Computed values

With G0W0 from r2SCAN, with spin-orbit coupling where it matters, at 300 K, we obtain for In3AlP4 (P-43m) a valence-band density of states mass from G₀W₀ of 1.31 m₀.